DFT results

intermetallic MgAg3Zn3 in #176 | r2SCAN | optical reflectivity R at 450 nm: 63 % | optical reflectivity R at 550 nm: 65 % | optical reflectivity R at 633 nm: 80 % | optical reflectivity R at 650 nm: 82 %
C7H14ClNS2Sn in P-1 | r²SCAN+rVV10 | single-crystal elastic constant C44: 6.1 GPa | single-crystal elastic constant C55: 5.9 GPa | single-crystal elastic constant C66: 6.6 GPa | single-crystal elastic constant C14: 2.4 GPa | single-crystal elastic constant C15: 1.2 GPa | single-crystal elastic constant C16: 2.1 GPa
Mg5Ga in Cmmm | r2SCAN | optical dielectric constant (real part, 633 nm): -32 | imaginary part of the relative permittivity at 633 nm: 16
KVO2(SO4) in #19 | r2SCAN | most intense Raman peak: 158 cm-1 | area fraction of the most intense Raman line in per cent: 25 | Raman efficiency (strongest line): 860 ×10⁻⁹ per cm per sr | summed Raman efficiency ΣS_i (all peaks): 3500 ×10⁻⁹ per cm per sr | average ion-clamped dielectric constant: 3.16